First-principles data

compound; space group; functional; magnitude of the largest Mn magnetic moment within atomic spheres [Bohr magnetons]
CdMnTeO₆; P3̄1c; hybrid DFT (HSE06); 2.63